Computed values

| Crystal | Symmetry | System | Theory | Remark | Result |
|---|---|---|---|---|---|
| corundum (Al2O3) | - | V_O–Ca_Al complex | DFT-HSE06 | at or just beyond a band edge in HSE06 | (−/2−) CTL above the VBM 8.13 eV; (−/2−) CTL below the CBM -0.02 eV |
| InGaZnO4 | P2/m, monoclinic | Zn_Ga center, ordered alloy | DFT-r2SCAN | - | (+/0) CTL above the VBM -0.11 eV; (0/−) CTL above the VBM 0.21 eV |
| La2Cu2O2TeS | P4mm, tetragonal | F_Te center | DFT-HSE06 | - | (+/−) CTL above the VBM 0.86 eV; (+/−) CTL below the CBM 1.45 eV |
| Ag2BeSiS4 | I-4 | Ag vacancy, site 2c at 0 0.5 0.25 | r2SCAN with HSE06 band edges | - | (0/−) CTL above the VBM 0.19 eV; (0/−) CTL below the CBM 3.19 eV |